First-principles data

Task: estimate the Stillinger-Weber (force field) result for ordered ZnS₀.₂Se₀.₄Te₀.₄ (R3m).
Answer: lowest optical phonon at the zone centre (negative if imaginary) 42.50 cm⁻¹